First-principles data

## PtTe2 (space group P-3m1)
r2SCAN results
ρ(300 K) for 8 nm × 8 nm wire from r2SCAN: 60.5 uOhm cm